First-principles data

DFT (r2SCAN) gives Pd₃InSn (Cmcm) a total magnetic moment of 0.00 μB per formula unit.
DFT (r2SCAN) gives Ba₃SrAl₈ (P4/mmm) a magnetic moment of 0.00 μB/formula unit.
r2SCAN+rVV10 predicts that RhHg₄ (Im3̄m) has a total magnetic moment per formula unit of 0.00 μB.
r2SCAN+U gives Na₂Mn(AsO₄)(CO₃) (P2₁/m) a net magnetic moment of 4.00 μB/formula unit.
DFT (r2SCAN) gives CaInN (Pmma) a net moment m per formula unit of 0.00 μ_B.
TM gives Fe₆PtPdNi₂ (P4mm) (remark: another spin order may be lower) a total magnetic moment of 18.50 μB/formula unit.
DFT (r2SCAN) gives BaAgRuO₅ (Imma) a total spin moment of 2.43 μB per formula unit.
r2SCAN+U gives CuU3O10 (P-1) a total magnetic moment of 0.00 μB per formula unit.
HSEsol predicts that Lu₂ZrO₅ (Cmcm) has a magnetic moment per formula unit of 0.00 μB.
PW91 gives Fe₂CoNi (P4/mmm) a magnetic moment of 7.79 μB per formula unit.
HSEsol predicts that Cu₂Ga₂W₃MoO₁₆ (P1) has a magnetic moment per formula unit of 0.00 μB.
rSCAN predicts that CrFePtNi (Pmm2) has a total magnetic moment per formula unit of 0.02 μB.